r2SCAN+rVV10 predicts that tetragonal Li4TeO5 [I4/m] (partner: Ag(001)) has a work of adhesion to Ag(001) by r2SCAN+rVV10 of 0.49 J/m², a wetting ratio with Ag(001) by r2SCAN+rVV10 of 0.19 and an energy of the interface with Ag(001) by r2SCAN+rVV10 of 1.50 J/m².